Calculated properties

With vdW-DF3-opt1, we obtain for Au₅GaSc₆(010) (space group No. 65) (21.4 Å slab) a vacuum work function of 3.9 eV.
With r2SCAN, we obtain for AgHf₃Rh₄ (space group No. 166) a free-carrier plasma energy without interband screening of 4.15 eV, a lowest bare plasma energy over all polarisations of 3.81 eV, a lowest plasmon excitation energy of 12.32 eV, an absorptance averaged over the solar spectrum in the opaque limit of 48 %, a visible light transmittance of a 10 nm film of 33 % and a bandwidth of hyperbolic dispersion of 0.00 eV.